Within MACE-MPA-0 (machine-learned potential), WHf₃O₈ (#12) is found to have a volume of the conventional unit cell (Z = 2) of 304.6 Å³ and a volume per atom of 12.69 Å³.